DFT results

tetragonal NbCu₃Zn₂ (space group P4/mmm) by r²SCAN => Nb 4d contribution to N(E_F) in states per eV per Nb atom 1.07, Cu 3d contribution to N(E_F) in states per eV per Cu atom 0.11, Zn 3d contribution to N(E_F) in states per eV per Zn atom 0.008
Hf2Mn4Al3C3 (space group C2/c) by r²SCAN => Hf 5d contribution to N(E_F) in states per eV per Hf atom 0.50, Mn 3d contribution to N(E_F) in states per eV per Mn atom 0.65, Al 3p contribution to N(E_F) in states per eV per Al atom 0.15, C 2p contribution to N(E_F) in states per eV per C atom 0.12
triclinic Ni₁₃Pd₂ (space group P-1) by r²SCAN => Ni 3d contribution to N(E_F) in states per eV per Ni atom 1.15, Pd 4d contribution to N(E_F) in states per eV per Pd atom 0.55
hexagonal CaGaGe (space group P6₃/mmc) by r²SCAN => Ca 3d contribution to N(E_F) in states per eV per Ca atom 0.28, Ga 4s contribution to N(E_F) in states per eV per Ga atom 0.061, Ga 4p contribution to N(E_F) in states per eV per Ga atom 0.21, Ge 4s contribution to N(E_F) in states per eV per Ge atom 0.009, Ge 4p contribution to N(E_F) in states per eV per Ge atom 0.11
monoclinic La₃Ni₃Si (space group C2/m) by r²SCAN => La 5d contribution to N(E_F) in states per eV per La atom 0.91, La 4f contribution to N(E_F) in states per eV per La atom 0.092, Ni 3d contribution to N(E_F) in states per eV per Ni atom 0.42, Si 3p contribution to N(E_F) in states per eV per Si atom 0.43
MoPdP2 (space group P63/mmc) by r²SCAN => Mo 4d contribution to N(E_F) in states per eV per Mo atom 0.38, Pd 4d contribution to N(E_F) in states per eV per Pd atom 0.19, P 3p contribution to N(E_F) in states per eV per P atom 0.13
orthorhombic Rb₃Tl₃As₂ (space group Cmcm) by r2SCAN+rVV10 => Tl 6s contribution to N(E_F) in states per eV per Tl atom 0.063, Tl 6p contribution to N(E_F) in states per eV per Tl atom 0.22, As 4s contribution to N(E_F) in states per eV per As atom 0.006, As 4p contribution to N(E_F) in states per eV per As atom 0.48
monoclinic LiSn (space group P2/m) by r²SCAN => Sn 5s contribution to N(E_F) in states per eV per Sn atom 0.073, Sn 5p contribution to N(E_F) in states per eV per Sn atom 0.41
monoclinic La₂Pt₂Al (space group C2/c) by r²SCAN => La 5d contribution to N(E_F) in states per eV per La atom 0.85, La 4f contribution to N(E_F) in states per eV per La atom 0.092, Pt 5d contribution to N(E_F) in states per eV per Pt atom 0.19, Al 3p contribution to N(E_F) in states per eV per Al atom 0.48
hexagonal CePt₅ (space group P6/mmm) by r²SCAN => Ce 5d contribution to N(E_F) in states per eV per Ce atom 0.22, Ce 4f contribution to N(E_F) in states per eV per Ce atom 2.42, Pt 5d contribution to N(E_F) in states per eV per Pt atom 0.54
Yb2Ru3RhSi4 (space group P-4m2) by r²SCAN => Yb 5d contribution to N(E_F) in states per eV per Yb atom 0.55, Yb 4f contribution to N(E_F) in states per eV per Yb atom 3.26, Ru 4d contribution to N(E_F) in states per eV per Ru atom 0.66, Rh 4d contribution to N(E_F) in states per eV per Rh atom 0.26, Si 3p contribution to N(E_F) in states per eV per Si atom 0.20
tetragonal LaAu₃Zn₄ (space group P4/mmm) by r²SCAN => La 5d contribution to N(E_F) in states per eV per La atom 0.90, La 4f contribution to N(E_F) in states per eV per La atom 0.14, Au 5d contribution to N(E_F) in states per eV per Au atom 0.058, Zn 3d contribution to N(E_F) in states per eV per Zn atom 0.006
MgIrZnSi (space group P63mc) by r²SCAN => Ir 5d contribution to N(E_F) in states per eV per Ir atom 0.22, Zn 3d contribution to N(E_F) in states per eV per Zn atom 0.005, Si 3p contribution to N(E_F) in states per eV per Si atom 0.25
tetragonal ordered SrZn₂In₀.₅Ga₁.₅ (space group P-4m2) by r²SCAN => Sr 4d contribution to N(E_F) in states per eV per Sr atom 0.45, Zn 3d contribution to N(E_F) in states per eV per Zn atom 0.014, In 5s contribution to N(E_F) in states per eV per In atom 0.062, In 5p contribution to N(E_F) in states per eV per In atom 0.38, Ga 4s contribution to N(E_F) in states per eV per Ga atom 0.040, Ga 4p contribution to N(E_F) in states per eV per Ga atom 0.53
InMo₆S₈ Chevrel phase by r²SCAN => In 5s contribution to N(E_F) in states per eV per In atom 0.11, In 5p contribution to N(E_F) in states per eV per In atom 0.063, Mo 4d contribution to N(E_F) in states per eV per Mo atom 0.81, S 3p contribution to N(E_F) in states per eV per S atom 0.24
orthorhombic Zr₂PtSi (space group Amm2) by r²SCAN => Zr 4d contribution to N(E_F) in states per eV per Zr atom 1.25, Pt 5d contribution to N(E_F) in states per eV per Pt atom 0.39, Si 3p contribution to N(E_F) in states per eV per Si atom 0.22